{"compound": "Cd3(AsO4)2", "space_group": "P21/c", "system": "interstitial H, in the growth that favours it most", "method": "r2SCAN with HSE06 band edges", "formation energy with Fermi level at valence band top (charge +1) [eV]": -2.26, "formation energy with Fermi level at valence band top (charge 0) [eV]": 1.21, "formation energy with Fermi level at valence band top (charge -1) [eV]": 5.33}
{"compound": "AgGaTe2", "space_group": "I-42d", "system": "Ag on Ga's site, in the growth that favours it most", "method": "r2SCAN+rVV10 with HSE06 band edges", "formation energy with Fermi level at valence band top (charge 0) [eV]": 1.38, "formation energy with Fermi level at valence band top (charge -1) [eV]": 1.46, "formation energy with Fermi level at valence band top (charge -2) [eV]": 1.84}
{"compound": "Cu2InAlTe4", "space_group": "I-4, tetragonal", "system": "F_Te, at the allowed chemical potentials that minimize its formation energy", "method": "r2SCAN+rVV10 with HSE06 band edges", "remark": "further charges may be stable", "formation energy with Fermi level at valence band top (charge +1) [eV]": 1.97, "formation energy with Fermi level at valence band top (charge -1) [eV]": 3.02}
{"compound": "KNa2P3O9", "space_group": "P-1, triclinic", "system": "Ba_K, at the allowed chemical potentials that minimize its formation energy", "method": "r2SCAN with HSE06 band edges", "remark": "further charges may be stable", "formation energy with Fermi level at valence band top (charge +1) [eV]": -3.09}
{"compound": "Sr4Bi2O9", "space_group": "P21/c", "system": "interstitial O, in equilibrium with the phases into which the crystal would decompose", "method": "r2SCAN with HSE06 band edges", "remark": "further charges may be stable", "formation energy with Fermi level at valence band top (charge +1) [eV]": 0.60, "formation energy with Fermi level at valence band top (charge 0) [eV]": 1.71, "formation energy with Fermi level at valence band top (charge -1) [eV]": 4.19, "formation energy with Fermi level at valence band top (charge -2) [eV]": 6.39}
{"compound": "MgZnTeSe", "space_group": "R3m", "system": "Te on Se's site, in the growth that favours it most", "method": "r2SCAN+rVV10 with HSE06 band edges", "remark": "Its formation energy is below zero at every Fermi level, so either the crystal takes up this defect in bulk, or a competing phase that would limit it isn't listed", "formation energy with Fermi level at valence band top (charge 0) [eV]": -0.11}
{"compound": "CuAlSnSe4", "space_group": "I-4, tetragonal", "system": "Sn_Al, at the allowed chemical potentials that minimize its formation energy", "method": "r2SCAN+rVV10 with HSE06 band edges", "formation energy with Fermi level at valence band top (charge +1) [eV]": -0.46, "formation energy with Fermi level at valence band top (charge -1) [eV]": 2.34}
{"compound": "pyrite-type CdS2", "system": "Cl_S, at the allowed chemical potentials that minimize its formation energy", "method": "r2SCAN with HSE06 band edges", "remark": "further charges may be stable", "formation energy with Fermi level at valence band top (charge +1) [eV]": 1.22, "formation energy with Fermi level at valence band top (charge 0) [eV]": 1.16, "formation energy with Fermi level at valence band top (charge -1) [eV]": 1.74}
{"compound": "InAl4Sb5", "space_group": "Imm2, orthorhombic", "system": "Si_Al, 4d (0, 0.4, 1.0), growth limit minimizing the defect's ΔHf", "method": "r2SCAN+rVV10 with HSE06 band edges", "formation energy with Fermi level at valence band top (charge +1) [eV]": 0.18, "formation energy with Fermi level at valence band top (charge 0) [eV]": 1.47, "formation energy with Fermi level at valence band top (charge -1) [eV]": 2.78, "formation energy with Fermi level at valence band top (charge -2) [eV]": 4.78, "formation energy with Fermi level at valence band top (charge -3) [eV]": 6.48}
{"compound": "Al5As3S3", "space_group": "Pmm2", "system": "Mn on Al's site, site 2h at 0.5 0.18 0.5, in the growth that favours it most", "method": "r2SCAN with HSE06 band edges", "formation energy with Fermi level at valence band top (charge -1) [eV]": 1.89, "formation energy with Fermi level at valence band top (charge -2) [eV]": 4.85}
{"compound": "Ag2In2SeS3", "space_group": "C2, monoclinic", "system": "In_Ag, at the allowed chemical potentials that minimize its formation energy", "method": "r2SCAN+rVV10 with HSE06 band edges", "remark": "further charges may be stable", "formation energy with Fermi level at valence band top (charge +2) [eV]": -0.66, "formation energy with Fermi level at valence band top (charge 0) [eV]": 1.81}
{"compound": "InGeO3", "space_group": "P-31m", "system": "interstitial H, in the growth that favours it most", "method": "r2SCAN with HSE06 band edges", "formation energy with Fermi level at valence band top (charge +1) [eV]": -1.22, "formation energy with Fermi level at valence band top (charge 0) [eV]": 1.47}
{"compound": "bismuth copper oxyselenide", "space_group": "P4/nmm, tetragonal", "system": "H_i, at the allowed chemical potentials that minimize its formation energy", "method": "r2SCAN with HSE06 band edges", "remark": "further charges may be stable", "formation energy with Fermi level at valence band top (charge +1) [eV]": 0.95, "formation energy with Fermi level at valence band top (charge -1) [eV]": 3.03}
{"compound": "InAl2P3", "space_group": "Cc, monoclinic", "system": "V_P, 4a site, fractional coordinates 0.14, 0.09, 0.39, growth limit where the defect forms most readily", "method": "r2SCAN with HSE06 band edges", "formation energy with Fermi level at valence band top (charge -3) [eV]": 9.44}
{"compound": "smirnite (Bi2O2(TeO3))", "system": "F_O, 4c site at fractional coordinates (0.21, 0.25, 0.35), growth optimized for forming this defect", "method": "r2SCAN+rVV10 with HSE06 band edges", "formation energy with Fermi level at valence band top (charge +1) [eV]": -1.94, "formation energy with Fermi level at valence band top (charge -1) [eV]": 3.52}
{"compound": "cesium potassium antimonide", "space_group": "Fm-3m, cubic", "system": "V_Sb, at the allowed chemical potentials that minimize its formation energy", "method": "r2SCAN+rVV10 with HSE06 band edges", "formation energy with Fermi level at valence band top (charge +3) [eV]": -0.13, "formation energy with Fermi level at valence band top (charge +2) [eV]": -0.50, "formation energy with Fermi level at valence band top (charge +1) [eV]": 0.05, "formation energy with Fermi level at valence band top (charge 0) [eV]": 1.81}
{"compound": "La2ZnPdO6", "space_group": "P2_1/c, monoclinic", "system": "Zn_La, in equilibrium with the competing phases the host would decompose into", "method": "r2SCAN with HSE06 band edges", "formation energy with Fermi level at valence band top (charge +1) [eV]": 3.05, "formation energy with Fermi level at valence band top (charge 0) [eV]": 3.26, "formation energy with Fermi level at valence band top (charge -1) [eV]": 3.71}
{"compound": "Sr3CaO4", "space_group": "Cmmm, orthorhombic", "system": "V_O, 4i site at (0, 0.26, 0), under the growth conditions most favorable for the defect", "method": "r2SCAN with HSE06 band edges", "remark": "further charges may be stable", "formation energy with Fermi level at valence band top (charge +2) [eV]": -5.23, "formation energy with Fermi level at valence band top (charge +1) [eV]": -2.90, "formation energy with Fermi level at valence band top (charge 0) [eV]": 1.13}
{"compound": "Zn2SnSiN4", "space_group": "Pmn2_1, orthorhombic", "system": "Al_Zn, in equilibrium with the competing phases the host would decompose into", "method": "r2SCAN with HSE06 band edges", "formation energy with Fermi level at valence band top (charge +1) [eV]": -1.16, "formation energy with Fermi level at valence band top (charge 0) [eV]": 1.36}
{"compound": "Mg2NbN3", "space_group": "C2/c, monoclinic", "system": "N_i, at the allowed chemical potentials that minimize its formation energy", "method": "r2SCAN with HSE06 band edges", "formation energy with Fermi level at valence band top (charge -1) [eV]": 5.34, "formation energy with Fermi level at valence band top (charge -2) [eV]": 8.58, "formation energy with Fermi level at valence band top (charge -3) [eV]": 10.68}
{"compound": "LiPrO2", "space_group": "P2_1/c, monoclinic", "system": "Fe_Li, at the allowed chemical potentials that minimize its formation energy", "method": "r2SCAN with HSE06 band edges", "remark": "further charges may be stable", "formation energy with Fermi level at valence band top (charge -3) [eV]": 16.36}
{"compound": "M-yttrium tantalate", "space_group": "C2/c, monoclinic", "system": "N_O, Wyckoff position 8f (0.24, 0.47, 0.21), at the chemical potential limit most favorable to the defect", "method": "r2SCAN with HSE06 band edges", "formation energy with Fermi level at valence band top (charge +3) [eV]": -2.12, "formation energy with Fermi level at valence band top (charge +2) [eV]": -1.15, "formation energy with Fermi level at valence band top (charge 0) [eV]": 2.37, "formation energy with Fermi level at valence band top (charge -1) [eV]": 4.26}
{"compound": "two-layer pseudowollastonite (calcium metasilicate)", "space_group": "C2/c, monoclinic", "system": "C_O, Wyckoff position 8f (0.11, 0.31, 0.75), at the chemical potential limit most favorable to the defect", "method": "r2SCAN with HSE06 band edges", "remark": "further charges may be stable", "formation energy with Fermi level at valence band top (charge -2) [eV]": 12.49}
{"compound": "Ga7AlAs8", "space_group": "F-43m, cubic", "system": "Ga_Al, at the allowed chemical potentials that minimize its formation energy", "method": "r2SCAN with HSE06 band edges", "formation energy with Fermi level at valence band top (charge 0) [eV]": -0.03}
{"compound": "Ag10Si4O13", "space_group": "P-1, triclinic", "system": "V_Si, chemical potentials from equilibrium with the compound's decomposition products, position 2i, (x, y, z) = (0.22, 0.58, 0.75)", "method": "r2SCAN with HSE06 band edges", "formation energy with Fermi level at valence band top (charge -2) [eV]": 4.99, "formation energy with Fermi level at valence band top (charge -4) [eV]": 8.99}
{"compound": "MoO3-II", "space_group": "P21/m", "system": "S on O's site, site 2e at 0.6 0.25 0.18, in equilibrium with the phases into which the crystal would decompose", "method": "r2SCAN+rVV10 with HSE06 band edges", "formation energy with Fermi level at valence band top (charge +4) [eV]": -3.22, "formation energy with Fermi level at valence band top (charge +3) [eV]": -1.75, "formation energy with Fermi level at valence band top (charge +1) [eV]": 3.47, "formation energy with Fermi level at valence band top (charge 0) [eV]": 5.83, "formation energy with Fermi level at valence band top (charge -1) [eV]": 8.57}
{"compound": "La2Zr2O7", "space_group": "C2/m", "system": "O vacancy, site 2c at 0 0 0.5, in the growth that favours it most", "method": "r2SCAN with HSE06 band edges", "formation energy with Fermi level at valence band top (charge +2) [eV]": -6.11, "formation energy with Fermi level at valence band top (charge +1) [eV]": -2.84, "formation energy with Fermi level at valence band top (charge 0) [eV]": 1.22, "formation energy with Fermi level at valence band top (charge -1) [eV]": 6.30, "formation energy with Fermi level at valence band top (charge -2) [eV]": 11.66, "formation energy with Fermi level at valence band top (charge -3) [eV]": 17.51}
{"compound": "Y4Ga2O9", "space_group": "P2_1/c, monoclinic", "system": "V_Ga, 4e site at (0.09, 0.67, 0.39), most favorable growth conditions for the defect", "method": "r2SCAN with HSE06 band edges", "remark": "further charges may be stable", "formation energy with Fermi level at valence band top (charge -3) [eV]": 11.02}
{"compound": "rock-salt BaTe", "space_group": "Fm-3m", "system": "La on Ba's site, in the growth that favours it most", "method": "r2SCAN+rVV10 with HSE06 band edges", "formation energy with Fermi level at valence band top (charge +1) [eV]": -1.88, "formation energy with Fermi level at valence band top (charge 0) [eV]": 0.38}
{"compound": "spinel zinc thioaluminate", "system": "Li_Zn, at the allowed chemical potentials that minimize its formation energy", "method": "r2SCAN with HSE06 band edges", "formation energy with Fermi level at valence band top (charge +1) [eV]": 0.76, "formation energy with Fermi level at valence band top (charge -1) [eV]": 1.70}
{"compound": "orthorhombic zinc silicon nitride", "space_group": "Pna2_1, orthorhombic", "system": "N_Zn, at the allowed chemical potentials that minimize its formation energy", "method": "r2SCAN with HSE06 band edges", "formation energy with Fermi level at valence band top (charge -3) [eV]": 17.93}
{"compound": "Ge7Si25", "space_group": "P1", "system": "P on Ge's site, site 1a at 0.87 0.37 0.75, in the growth that favours it most", "method": "r2SCAN with HSE06 band edges", "formation energy with Fermi level at valence band top (charge +1) [eV]": -0.18, "formation energy with Fermi level at valence band top (charge 0) [eV]": 0.85}